Within r2SCAN, Ca3NbO5 (Cmc21) is found to have a total magnetic moment of 1.00 μB per formula unit.
Within r2SCAN, TiNbO4 (I-4m2) (remark: the magnetic order is undecided) is found to have a total magnetic moment of 0.68 μB per formula unit.
ScFeC2 (P4/nmm) was studied in MGGAC (remark: other calculations of this phase find no net moment), where its total magnetic moment equals 1.95 μB per formula unit.
Within PBE, YNiSn (Pnma) is found to have a total magnetic moment of 0.00 μB per formula unit.
BaV2HfO6 (P4/mmm) was studied in PBEsol (remark: another spin order may be lower), where its total magnetic moment equals 3.74 μB per formula unit.
Within r2SCAN, W9O24Cl5 (P2) is found to have a total magnetic moment of 0.00 μB per formula unit.
PbNiO3 (R3c) was studied in r2SCAN+U, where its total magnetic moment equals 0.00 μB per formula unit.
Sr3O2I2 (C2/m) was studied in r2SCAN+rVV10, where its total magnetic moment equals 0.00 μB per formula unit.
Within PBEsol, PuCo3C (Pm-3m) (remark: another spin order may be lower) is found to have a total magnetic moment of 4.84 μB per formula unit.
Within r2SCAN, CsCa(CO3)F (P-6m2) is found to have a total magnetic moment of 0.00 μB per formula unit.
HfAl6 (Cmmm) was studied in r2SCAN, where its total magnetic moment equals 0.00 μB per formula unit.
Within HSEsol, Al2(CN2)3 (R-3c) is found to have a total magnetic moment of 0.00 μB per formula unit.